Calculated properties

- Ti2B2H3 [R-3m]: DFT-r2SCAN magnetic moment per atom 0.00 μB/atom
- Th3P4 [I-43d]: DFT-HSE06 magnetic moment per atom 0.00 μB/atom
- BaLiBr3 [Ama2]: r2SCAN+rVV10 magnetic moment per atom 0.00 μB/atom
- ordered Ba0.5Ca0.5B4O7 [Pm]: DFT-PBEsol magnetic moment per atom 0.00 μB/atom
- AuS [C2/m]: r2SCAN+rVV10 magnetic moment per atom 0.00 μB/atom
- CuCl2 [I-42d]: r2SCAN+rVV10 magnetic moment per atom 0.00 μB/atom
- HgFeKAs [P4/nmm]: DFT-r2SCAN magnetic moment per atom 0.00 μB/atom
- SnCo3MnV [C2/m]: DFT-r2SCAN magnetic moment per atom 1.17 μB/atom
- CuB4AsS3 [Pm]: DFT-r2SCAN magnetic moment per atom 0.00 μB/atom
- AlFe2Tc4Ge [R-3m]: DFT-PBE magnetic moment per atom 0.00 μB/atom
- Sn2I [P-3m1]: r2SCAN+rVV10 magnetic moment per atom 0.00 μB/atom
- Ba2BiO2(AsO4) [Amm2]: DFT-HSE06 magnetic moment per atom 0.00 μB/atom
- Sr2RhIr4B4 [Fmmm]: DFT-r2SCAN magnetic moment per atom 0.00 μB/atom
- Cd2SnSiAs4 [I-4]: r2SCAN+rVV10 magnetic moment per atom 0.00 μB/atom
- CeRuGa2 [Cmcm]: DFT-PBE magnetic moment per atom 0.00 μB/atom
- SnZrO4 [Cmmm]: DFT-r2SCAN magnetic moment per atom 0.00 μB/atom
- Cd3MnS4 [P-43m]: DFT-r2SCAN magnetic moment per atom 0.00 μB/atom
- LaB2C2 [P4/mbm]: DFT-PBE magnetic moment per atom 0.00 μB/atom
- CuMnThSi2 [P42/mmc]: DFT-r2SCAN magnetic moment per atom 0.66 μB/atom
- LaSbTe [P4/nmm]: r2SCAN+rVV10 magnetic moment per atom 0.00 μB/atom
- Fe5Rb4O10 [I-4]: r2SCAN+U magnetic moment per atom 0.00 μB/atom
- SnBa [Pm-3m]: r2SCAN+rVV10 magnetic moment per atom 0.00 μB/atom
- PdNbGe [Pnma]: DFT-r2SCAN magnetic moment per atom 0.00 μB/atom
- Zr6ZnBi2 [P-62m]: DFT-r2SCAN magnetic moment per atom 0.00 μB/atom
- Tc2WCsAs3 [P21/m]: r2SCAN+rVV10 magnetic moment per atom 0.00 μB/atom
- RbKNiP2 [Cmcm]: DFT-r2SCAN magnetic moment per atom 0.00 μB/atom
- MnZnTe2 [P-4m2]: DFT-r2SCAN magnetic moment per atom 0.00 μB/atom
- Nb2CP MAX phase: DFT-r2SCAN magnetic moment per atom 0.00 μB/atom
- AgRhRuBr6 [Fdd2]: r2SCAN+rVV10 magnetic moment per atom 0.00 μB/atom
- N2S3Cl [P-1]: r2SCAN+D4 magnetic moment per atom 0.00 μB/atom
- Al3Ir2RhZr3 [P-62m]: DFT-r2SCAN magnetic moment per atom 0.00 μB/atom
- RbFe2SbTe2 [Cmcm]: DFT-PBE magnetic moment per atom 0.00 μB/atom